Computed values

Task: estimate the r²SCAN+rVV10 result for LaBi2Cu2O4S2 (I4/mmm).
Answer: mean Bader charge (La) 2.18 e, mean Bader charge (Bi) 1.85 e, mean Bader charge (Cu) 0.57 e, mean Bader charge (O) -1.30 e and mean Bader charge (S) -0.91 e

Q: What does r²SCAN give for Y2Ir3Ge (#166)?
A: The mean Bader charge (Y) is 1.68 e, the mean Bader charge (Ir) is -1.17 e and the mean Bader charge (Ge) is 0.15 e.

Task: estimate the r²SCAN result for Ti2CuGa (#123).
Answer: mean Bader charge (Ti) 1.07 e, mean Bader charge (Cu) -1.09 e and mean Bader charge (Ga) -1.06 e

Task: estimate the r²SCAN result for KBe4P3 (#123).
Answer: mean Bader charge (K) 0.80 e, mean Bader charge (Be) 1.62 e and mean Bader charge (P) -2.43 e

Q: What does r²SCAN+rVV10 give for CoSCl (#12)?
A: The mean Bader charge (Co) is 0.88 e, the mean Bader charge (S) is -0.37 e and the mean Bader charge (Cl) is -0.50 e.

Task: estimate the r²SCAN result for Ag2Mg2SeO6 (C2/m).
Answer: mean Bader charge (Ag) 0.60 e, mean Bader charge (Mg) 1.76 e, mean Bader charge (Se) 2.83 e and mean Bader charge (O) -1.26 e

Q: What does r²SCAN give for CaEuP2O7 (#2)?
A: The mean Bader charge (Ca) is 1.66 e, the mean Bader charge (Eu) is 1.68 e, the mean Bader charge (P) is 3.87 e and the mean Bader charge (O) is -1.58 e.

Q: What does r²SCAN give for LiEuLuS3 (#12)?
A: The mean Bader charge (Li) is 0.89 e, the mean Bader charge (Eu) is 1.52 e, the mean Bader charge (Lu) is 1.97 e and the mean Bader charge (S) is -1.46 e.

Task: estimate the r²SCAN+U result for Li2Fe3(P2O7)2 (#14).
Answer: mean Bader charge (Li) 0.92 e, mean Bader charge (Fe) 1.54 e, mean Bader charge (P) 3.88 e and mean Bader charge (O) -1.57 e

Q: What does r²SCAN+rVV10 give for Ba2InBiSb (P21/m)?
A: The mean Bader charge (Ba) is 1.28 e, the mean Bader charge (In) is 0.00 e, the mean Bader charge (Bi) is -1.04 e and the mean Bader charge (Sb) is -1.54 e.

Task: estimate the r²SCAN result for LaNiN3 (#65).
Answer: mean Bader charge (La) 1.86 e, mean Bader charge (Ni) 0.70 e and mean Bader charge (N) -0.85 e

Q: What does r²SCAN+rVV10 give for C5H7N3 (#19)?
A: The mean Bader charge (C) is 0.39 e, the mean Bader charge (H) is 0.28 e and the mean Bader charge (N) is -1.30 e.

Task: estimate the r²SCAN result for Mn2RhIr6 (#12).
Answer: mean Bader charge (Mn) 0.94 e, mean Bader charge (Rh) -0.14 e and mean Bader charge (Ir) -0.29 e

Task: estimate the r²SCAN+rVV10 result for CaSn5Se6 (#12).
Answer: mean Bader charge (Ca) 1.48 e, mean Bader charge (Sn) 0.93 e and mean Bader charge (Se) -1.02 e

Q: What does r²SCAN give for Sr2Pt8Ge (#38)?
A: The mean Bader charge (Sr) is 1.46 e, the mean Bader charge (Pt) is -0.44 e and the mean Bader charge (Ge) is 0.59 e.

Q: What does r²SCAN give for WCoNi2 (Cmcm)?
A: The mean Bader charge (W) is 0.80 e, the mean Bader charge (Co) is -0.20 e and the mean Bader charge (Ni) is -0.30 e.